Calculated properties

B2 TiCu (space group Pm-3m)
functional: r2SCAN
unit cell volume: 28.84 Å³
number of atoms in the cell: 2

Fe3PdPtNi7 (space group Pmmm)
functional: PBEsol
cell volume V (12 atoms): 137.9 Å³

HfGeZrTiO8 (space group P2)
functional: PBE
conventional cell volume (12 atoms): 154.4 Å³

GeBiSbS4 (space group I-4m2)
functional: MACE-MPA-0 (machine-learned potential)
cell volume V (Z = 2): 337.3 Å³
volume per atom: 24.10 Å³

AgLiSe (space group F-43m)
functional: r2SCAN
volume of the conventional unit cell: 241.4 Å³
number of formula units Z: 4

rock-salt LaTe (space group Fm-3m)
functional: PBEsol
cell volume: 261.0 Å³
number of formula units Z: 4

ReNbTaS6 (space group Cm)
functional: rev-vdW-DF2
unit-cell volume: 343.9 Å³
number of atoms in the cell: 18

Ge4SnS3Te2 (space group I4mm)
functional: PBE
cell volume V: 514.6 Å³
number of atoms in the cell: 20

RhNiLi2B (space group Cm)
functional: r2SCAN
conventional cell volume: 512.0 Å³
number of atoms in the cell: 40
volume per atom: 12.80 Å³

Zn2Ni3Ca (space group P6/mmm)
functional: PBEsol
cell volume (Z = 1): 85.92 Å³
volume per atom: 14.32 Å³

Bi4SnCr2 (space group P-3m1)
functional: r²SCAN+rVV10
unit cell volume: 2204 Å³
number of atoms in the cell: 77

ordered InSe0.25S0.75 (space group Cm)
functional: r²SCAN+D3(BJ)
volume of the conventional unit cell (16 atoms): 437.6 Å³

Ge4InBi3Te10 (space group Pm)
functional: PET-MAD-S 1.6 (machine-learned potential)
cell volume V (18 atoms): 592.1 Å³

CuNiIr (space group I4mm)
functional: HSE06
conventional cell volume: 73.77 Å³
number of atoms in the cell: 6

Ru2P3 (space group P63/mmc)
functional: MACE-MPA-0 (machine-learned potential)
volume of the conventional unit cell (Z = 2): 146.2 Å³
volume per atom: 14.62 Å³

CuTbS2 (space group P21/c)
functional: r²SCAN+rVV10
unit-cell volume: 294.1 Å³
number of formula units Z: 4
volume per atom: 18.38 Å³